Simulation summary

We ran r²SCAN on Ta2CAs (P63/mmc) and found that its total spin moment per formula unit is 0.00 μB.
We ran r²SCAN+rVV10 on CoSiTe (Pbca, no. 61) and found that its magnetic moment is 0.00 μB per formula unit.
When Ti₅GaS₈ (C2/m, no. 12) is calculated with r²SCAN, the total spin moment is 0.00 μB per formula unit.
When Pd₈Mn (I4/mmm, no. 139) is calculated with r²SCAN, the magnetic moment is 6.53 μB per formula unit.
We ran r²SCAN on dicobalt silicide (Pnma, no. 62) and found that its total magnetic moment is 1.5 μB/formula unit.
We ran PBEsol on SnNi₂Hf₂ (P4₂/mnm, no. 136) and found that its magnetic moment per formula unit is 0.00 μB.
We ran LDA on CrTiS₃ (R3c, no. 161) (remark: another spin order may be lower) and found that its net magnetic moment is 1.98 μB/formula unit.
When WRuO₅ (I4mm, no. 107) is calculated with r²SCAN (remark: another spin order may be lower), the net magnetic moment is 1.51 μB/formula unit.
We ran r²SCAN+rVV10 on MgCsSbTe₃ (Cmc2₁, no. 36) and found that its total spin moment is 0.00 μB/formula unit.
When RhCa₂N₂ (I4/mmm, no. 139) is calculated with r²SCAN, the net moment is 0.00 μB/formula unit.
We ran r²SCAN on Re3S2Br5 (R3) and found that its total spin moment is 0.00 μB per formula unit.
We ran r²SCAN+rVV10 on Tl2MnSiSe4 (I-42m) and found that its magnetic moment is 0.00 μB/formula unit.